{"compound": "Rh8Al", "space_group": "I4/mmm", "method": "r2SCAN meta-GGA", "energy above the convex hull [meV/atom]": 72, "atomisation energy per atom [eV per atom]": 5.42, "electronic DOS g(EF) [per eV per atom]": 1.18, "bare linear specific-heat coefficient γb [mJ/(mol K²)]": 25.02, "density [g cm⁻³]": 11.42}
{"compound": "Mg-Ag compound Mg2Ag3", "space_group": "I4/mmm", "method": "r2SCAN meta-GGA", "energy above the convex hull [meV/atom]": 11, "atomisation energy per atom [eV per atom]": 2.57, "electronic DOS g(EF) [per eV per atom]": 0.27, "bare linear specific-heat coefficient γb [mJ/(mol K²)]": 3.25, "density [g cm⁻³]": 6.94}
{"compound": "LuSn2", "space_group": "Cmcm", "method": "r2SCAN meta-GGA", "energy above the convex hull [meV/atom]": 0.0, "atomisation energy per atom [eV per atom]": 4.12, "electronic DOS g(EF) [per eV per atom]": 0.37, "bare linear specific-heat coefficient γb [mJ/(mol K²)]": 2.64, "density [g cm⁻³]": 9.13, "energy of formation including the spin-orbit interaction [eV per atom]": -0.506}
{"compound": "ZrRh5As", "space_group": "P4/mmm", "method": "r2SCAN meta-GGA", "energy above the convex hull [meV/atom]": 26, "atomisation energy per atom [eV per atom]": 5.73, "electronic DOS g(EF) [per eV per atom]": 0.64, "bare linear specific-heat coefficient γb [mJ/(mol K²)]": 10.57, "density [g cm⁻³]": 10.53}
{"compound": "manganese gallium boride MnGaB", "space_group": "Cmmm", "method": "r2SCAN meta-GGA", "energy above the convex hull [meV/atom]": 86, "electronic DOS g(EF) [per eV per atom]": 0.27, "bare linear specific-heat coefficient γb [mJ/(mol K²)]": 1.92, "density [g cm⁻³]": 6.43}
{"compound": "V-Co-Rh compound V2CoRh3", "space_group": "Cmmm", "method": "r2SCAN meta-GGA", "energy above the convex hull [meV/atom]": 17, "atomisation energy per atom [eV per atom]": 5.41, "electronic DOS g(EF) [per eV per atom]": 0.66, "bare linear specific-heat coefficient γb [mJ/(mol K²)]": 9.36, "density [g cm⁻³]": 9.93}
{"compound": "Zr-Ta-Nb-Co compound ZrTaNb2Co2", "space_group": "Fmm2", "method": "r2SCAN meta-GGA", "energy above the convex hull [meV/atom]": 81, "atomisation energy per atom [eV per atom]": 6.09, "electronic DOS g(EF) [per eV per atom]": 0.94, "bare linear specific-heat coefficient γb [mJ/(mol K²)]": 13.26, "density [g cm⁻³]": 9.99, "energy of formation including the spin-orbit interaction [eV per atom]": -0.099}
{"compound": "cobalt manganese selenide Co2MnSe6", "space_group": "C2/m", "method": "r2SCAN+rVV10", "energy above the convex hull [meV/atom]": 58, "atomisation energy per atom [eV per atom]": 3.71, "electronic DOS g(EF) [per eV per atom]": 0.38, "bare linear specific-heat coefficient γb [mJ/(mol K²)]": 8.01, "density [g cm⁻³]": 6.16}
{"compound": "Cr-Pd-Au compound Cr2Pd9Au", "space_group": "P4/mmm", "method": "r2SCAN meta-GGA", "energy above the convex hull [meV/atom]": 1, "atomisation energy per atom [eV per atom]": 4.07, "electronic DOS g(EF) [per eV per atom]": 1.40, "bare linear specific-heat coefficient γb [mJ/(mol K²)]": 39.7, "density [g cm⁻³]": 11.61, "energy of formation including the spin-orbit interaction [eV per atom]": -0.130}
{"compound": "Sc-Cu-Zn compound ScCu2Zn9", "space_group": "P6/mmm", "method": "r2SCAN meta-GGA", "energy above the convex hull [meV/atom]": 60, "atomisation energy per atom [eV per atom]": 2.23, "electronic DOS g(EF) [per eV per atom]": 0.23, "bare linear specific-heat coefficient γb [mJ/(mol K²)]": 6.5, "density [g cm⁻³]": 7.33}
{"compound": "Ta-Mo compound TaMo15", "space_group": "Pm-3m", "method": "r2SCAN meta-GGA", "energy above the convex hull [meV/atom]": 0.0, "atomisation energy per atom [eV per atom]": 5.81, "electronic DOS g(EF) [per eV per atom]": 0.45, "bare linear specific-heat coefficient γb [mJ/(mol K²)]": 17.1, "density [g cm⁻³]": 10.67, "energy of formation including the spin-orbit interaction [eV per atom]": -0.037}
{"compound": "Sc-Pd compound Sc5Pd3", "space_group": "P6_3/mcm", "method": "r2SCAN meta-GGA", "energy above the convex hull [meV/atom]": 35, "atomisation energy per atom [eV per atom]": 4.74, "electronic DOS g(EF) [per eV per atom]": 0.86, "bare linear specific-heat coefficient γb [mJ/(mol K²)]": 16.24, "density [g cm⁻³]": 5.75}
{"compound": "magnesium titanium sulfide MgTi2S4", "space_group": "C2", "method": "r2SCAN meta-GGA", "energy above the convex hull [meV/atom]": 72, "atomisation energy per atom [eV per atom]": 4.85, "electronic DOS g(EF) [per eV per atom]": 0.22, "bare linear specific-heat coefficient γb [mJ/(mol K²)]": 3.57, "density [g cm⁻³]": 3.22}
{"compound": "V-Rh-Sn compound V12RhSn3", "space_group": "Pmmm", "method": "r2SCAN meta-GGA", "energy above the convex hull [meV/atom]": 42, "atomisation energy per atom [eV per atom]": 4.61, "electronic DOS g(EF) [per eV per atom]": 0.90, "bare linear specific-heat coefficient γb [mJ/(mol K²)]": 34.1, "density [g cm⁻³]": 7.48, "energy of formation including the spin-orbit interaction [eV per atom]": -0.160}
{"compound": "Sc3CuC4", "space_group": "Immm", "method": "r2SCAN meta-GGA", "energy above the convex hull [meV/atom]": 49, "atomisation energy per atom [eV per atom]": 6.24, "electronic DOS g(EF) [per eV per atom]": 0.32, "bare linear specific-heat coefficient γb [mJ/(mol K²)]": 5.92, "density [g cm⁻³]": 4.46}
{"compound": "AgIn4Ga2", "space_group": "Cc", "method": "r2SCAN meta-GGA", "energy above the convex hull [meV/atom]": 66, "atomisation energy per atom [eV per atom]": 2.55, "electronic DOS g(EF) [per eV per atom]": 0.36, "bare linear specific-heat coefficient γb [mJ/(mol K²)]": 5.95, "density [g cm⁻³]": 7.02}